We ran r2SCAN meta-GGA on Mg₂RhAu₆ in #12 and found that its unit-cell volume (18 atoms) is 303.8 Å³.
We ran r2SCAN meta-GGA on Ba₂Ag₂Ga₃ in #12 and found that its unit-cell volume is 361.5 Å³, its number of formula units Z is 2 and its volume per atom is 25.82 Å³.
We ran r2SCAN meta-GGA on Na₂W₆N₉ in #189 and found that its unit-cell volume is 193.5 Å³, its number of formula units Z is 1 and its volume per atom is 11.38 Å³.
When CaPb2P2 in P63/mmc is calculated with r2SCAN+rVV10, the unit-cell volume is 294.9 Å³ and the number of atoms in the cell is 10.
We ran DFT (PBEsol) on Hf₂ZrCu₅ in #139 and found that its unit-cell volume (Z = 4) is 484.2 Å³.
When Au₂AsPO₈ in #5 is calculated with AM05 (remark: doubtful: it relaxed to a cell whose proportions differ from the given one's by over 8%), the unit-cell volume (Z = 2) is 359.5 Å³ and the volume per atom is 14.98 Å³.
When KAg₃Se₂ in #12 is calculated with PET-OMAD-S (machine-learned potential), the unit-cell volume is 553.5 Å³ and the number of atoms in the cell is 24.
We ran DFT (PBEsol) on KTlZn₂As₂ in #164 and found that its unit-cell volume (6 atoms) is 150.3 Å³.
We ran HSE06 hybrid DFT on CuMnTeO₅F in #33 and found that its unit-cell volume (36 atoms) is 403.6 Å³.
We ran r2SCAN meta-GGA on Ca₂LaZn in #139 and found that its unit-cell volume is 542.2 Å³, its number of formula units Z is 4 and its volume per atom is 33.89 Å³.
We ran PET-OMat-S (machine-learned potential) on Ti₂Ge₂Te₇ in #12 and found that its unit-cell volume is 704.8 Å³, its number of formula units Z is 2 and its volume per atom is 32.04 Å³.
We ran PET-MAD-S 1.6 (machine-learned potential) on Mg₂ZnHgTe₄ in #25 and found that its unit-cell volume (8 atoms) is 261.8 Å³ and its volume per atom is 32.72 Å³.
When AlGa₃O₆ in #146 is calculated with DFT (PBEsol), the unit-cell volume (hexagonal axes, 30 atoms) is 282.9 Å³.
When NaLiO₂ in #187 is calculated with MACE-MPA-0+D3(BJ) (machine-learned potential), the unit-cell volume (4 atoms) is 45.60 Å³ and the volume per atom is 11.40 Å³.
We ran PET-OMat-S (machine-learned potential) on Ti5CrN6 in C2/m (remark: not the ground state) and found that its unit-cell volume (Z = 2) is 226.6 Å³ and its volume per atom is 9.443 Å³.
We ran DFT (PBEsol) on 4H-ZnS in P63mc and found that its unit-cell volume (8 atoms) is 153.9 Å³.
We ran r2SCAN meta-GGA on Hg₃STe₂ in #36 and found that its unit-cell volume (24 atoms) is 769.3 Å³.
We ran r2SCAN meta-GGA on Ba₂TiSe₄ in #139 and found that its unit-cell volume is 407.2 Å³, its number of atoms in the cell is 14 and its volume per atom is 29.09 Å³.
When full-Heusler VRu₂Si is calculated with DFT (PBEsol) (remark: not the ground state), the unit-cell volume is 202.7 Å³ and the number of formula units Z is 4.
When ScAlN₂ in #123 is calculated with PET-MAD-S 1.6 (machine-learned potential), the unit-cell volume (4 atoms) is 39.82 Å³ and the volume per atom is 9.955 Å³.
When EuYbInS₄ in #62 is calculated with r2SCAN+rVV10, the unit-cell volume is 738.6 Å³ and the number of atoms in the cell is 28.
We ran r2SCAN meta-GGA on NiPt₅Fe₂ in #139 and found that its unit-cell volume is 226.9 Å³, its number of atoms in the cell is 16 and its volume per atom is 14.18 Å³.
When WC-type TaAs is calculated with optB88-vdW, the unit-cell volume is 35.60 Å³ and the number of formula units Z is 1.
When Cs₂Na₂SeTe in #99 is calculated with r2SCAN meta-GGA, the unit-cell volume is 222.7 Å³ and the number of formula units Z is 1.
We ran r2SCAN meta-GGA on Li4BaN2 in Pmmm and found that its unit-cell volume is 208.9 Å³, its number of atoms in the cell is 14 and its volume per atom is 14.92 Å³.
When HgCdSeTe in R3m is calculated with DFT (PBE), the unit-cell volume (hexagonal axes) is 400.0 Å³ and the number of formula units Z is 3.
When Nb₂MnAu₉ in #123 is calculated with PET-OMat-S (machine-learned potential), the unit-cell volume is 215.5 Å³ and the number of formula units Z is 1.
We ran HSE06 hybrid DFT on V₂Al in #139 and found that its unit-cell volume is 83.34 Å³ and its number of formula units Z is 2.
When AlB3N2As2 in Cmm2 is calculated with DFT-LDA, the unit-cell volume is 165.7 Å³ and the number of formula units Z is 2.
When MnCoRh₆ in #123 is calculated with r2SCAN meta-GGA, the unit-cell volume is 107.4 Å³, the number of atoms in the cell is 8 and the volume per atom is 13.43 Å³.
When Ti₂Nb₈Rh in #12 is calculated with r2SCAN meta-GGA, the unit-cell volume (Z = 2) is 381.3 Å³.
When La₄Ag₃Au in #6 is calculated with DFT (PBEsol), the unit-cell volume is 215.7 Å³, the number of formula units Z is 1 and the volume per atom is 26.97 Å³.